{"compound": "InCrHf2Se6", "space_group": "R-3", "method": "DFT-r2SCAN", "ΔH_f [eV atom⁻¹]": -1.18}
{"compound": "α-PbO2", "space_group": "Pbcn", "method": "r²SCAN+rVV10", "ΔH_f [eV atom⁻¹]": -1.03, "experimental value": "formation enthalpy = -265.8 kJ/mol (α, 298 K)"}
{"compound": "RbCuS", "space_group": "Cmcm", "method": "r²SCAN+rVV10", "ΔH_f [eV atom⁻¹]": -0.82}
{"compound": "MgCdZn2O4", "space_group": "P3m1", "system": "1 + 1 superlattice", "method": "SevenNet-0 (machine-learned potential)", "ΔH_f [eV atom⁻¹]": -1.63}
{"compound": "vacancy-ordered double perovskite Cs2WCl6", "method": "DFT-PBEsol", "ΔH_f [eV atom⁻¹]": -1.43, "experimental value": "formation enthalpy = -1446 kJ/mol, or -1.665 eV/atom (298 K, combustion calorimetry)"}
{"compound": "ordered AlP0.25As0.75", "space_group": "I-42m", "method": "DFT-PBE", "ΔH_f [eV atom⁻¹]": -0.52}
{"compound": "Y4BCF", "space_group": "R-3m", "method": "DFT-r2SCAN", "ΔH_f [eV atom⁻¹]": -1.13}
{"compound": "Na2Ba2V3F12", "space_group": "P-3", "method": "r²SCAN+U", "ΔH_f [eV atom⁻¹]": -3.31}